First-principles data

| compound | symmetry | method | calculated nonpolar reference bandgap [eV] |
|---|---|---|---|
| Na2PdSe2 | Cmc21 | DFT-r2SCAN | 0.95 |
| HgCd2SeS2 | Cmc21 | r2SCAN+rVV10 | 0.26 |
| Ag3VS4 | Pmn21 | DFT-r2SCAN | 0.23 |